First-principles data

Calculations on Nb5V2 (I4/mmm, No. 139) with r2SCAN yield an elastic modulus c11 of 214 GPa, an elastic modulus c12 of 120 GPa, an elastic modulus c13 of 103 GPa, an elastic modulus c33 of 236 GPa, an elastic modulus c44 of 20.8 GPa and an elastic modulus c66 of 25.2 GPa.